Calculated properties

Compound	Symmetry	Theory	Result
Al1 Hf4 In1 Pt4 Sb2	I-4, tetragonal	DFT-PBEsol	unit cell volume 492.1 Å³; number of atoms in the cell 24
Al2 As1 B4 P5	Cm, monoclinic	r2SCAN+rVV10	cell volume (Z = 2) 353.8 Å³; volume per atom 14.74 Å³